ordered WTe₁.₅Se₀.₅ in Pm (for T = 600 K) was studied in r2SCAN+rVV10, where its frequency ω at which the normalized cumulative κ_L reaches 50% equals 43 cm⁻¹ and its frequency ω at which the normalized cumulative κ_L reaches 90% equals 91 cm⁻¹.
Within r²SCAN, MgInF5 in C2/c (at 300 K) is found to have a frequency ω at which the normalized cumulative κ_L reaches 50% of 64 cm⁻¹ and a frequency ω at which the normalized cumulative κ_L reaches 90% of 250 cm⁻¹.
Within r²SCAN, LiScF₄ in I4₁/a (for T = 300 K) is found to have a frequency ω at which the normalized cumulative κ_L reaches 50% of 79 cm⁻¹ and a frequency ω at which the normalized cumulative κ_L reaches 90% of 301 cm⁻¹.
Within r²SCAN, CuCrTeO6 in P42nm (at 600 K) is found to have a frequency ω at which the normalized cumulative κ_L reaches 50% of 96 cm⁻¹ and a frequency ω at which the normalized cumulative κ_L reaches 90% of 211 cm⁻¹.
RbLaMo₂O₈ in P4/nnc (for T = 300 K) was studied in r²SCAN, where its frequency ω at which the normalized cumulative κ_L reaches 50% equals 50 cm⁻¹ and its frequency ω at which the normalized cumulative κ_L reaches 90% equals 166 cm⁻¹.
Within r2SCAN+rVV10, Ba₂SnSe₃F₂ in Pnma (for T = 300 K) is found to have a frequency ω at which the normalized cumulative κ_L reaches 50% of 36 cm⁻¹ and a frequency ω at which the normalized cumulative κ_L reaches 90% of 91 cm⁻¹.
Within r²SCAN, Sr₆CaZr(BO₃)₆ in R-3 (for T = 300 K) is found to have a frequency ω at which the normalized cumulative κ_L reaches 50% of 48 cm⁻¹ and a frequency ω at which the normalized cumulative κ_L reaches 90% of 231 cm⁻¹.
CsTiF₄ in P4/nmm (for T = 300 K) was studied in r2SCAN+U, where its frequency ω at which the normalized cumulative κ_L reaches 50% equals 245 cm⁻¹ and its frequency ω at which the normalized cumulative κ_L reaches 90% equals 385 cm⁻¹.
Tb₃FeGaS₇ in P6₃ (for T = 300 K) was studied in r²SCAN, where its frequency ω at which the normalized cumulative κ_L reaches 50% equals 32 cm⁻¹ and its frequency ω at which the normalized cumulative κ_L reaches 90% equals 107 cm⁻¹.
Within r2SCAN+U, BaLaMnNbO₆ in P1 (for T = 300 K) is found to have a frequency ω at which the normalized cumulative κ_L reaches 50% of 49 cm⁻¹ and a frequency ω at which the normalized cumulative κ_L reaches 90% of 176 cm⁻¹.
YBO₃ in R-3c (for T = 600 K) was studied in r²SCAN, where its frequency ω at which the normalized cumulative κ_L reaches 50% equals 83 cm⁻¹ and its frequency ω at which the normalized cumulative κ_L reaches 90% equals 224 cm⁻¹.
Ba₃Cu₂O₄F₂ in I4/mmm (for T = 300 K) was studied in r²SCAN, where its frequency ω at which the normalized cumulative κ_L reaches 50% equals 77 cm⁻¹ and its frequency ω at which the normalized cumulative κ_L reaches 90% equals 284 cm⁻¹.
CoSO₄ in Cmcm (for T = 600 K) was studied in r2SCAN+U, where its frequency ω at which the normalized cumulative κ_L reaches 50% equals 89 cm⁻¹ and its frequency ω at which the normalized cumulative κ_L reaches 90% equals 253 cm⁻¹.
Within r2SCAN+rVV10, K₈SnSb₄ in Fd-3m (for T = 300 K) is found to have a frequency ω at which the normalized cumulative κ_L reaches 50% of 23 cm⁻¹ and a frequency ω at which the normalized cumulative κ_L reaches 90% of 74 cm⁻¹.
Within r²SCAN, Li2PdP2O7 in Imma (at 600 K) is found to have a frequency ω at which the normalized cumulative κ_L reaches 50% of 57 cm⁻¹ and a frequency ω at which the normalized cumulative κ_L reaches 90% of 237 cm⁻¹.
Ru2Si in Pnma (at 300 K) was studied in r²SCAN, where its frequency ω at which the normalized cumulative κ_L reaches 50% equals 79 cm⁻¹ and its frequency ω at which the normalized cumulative κ_L reaches 90% equals 180 cm⁻¹.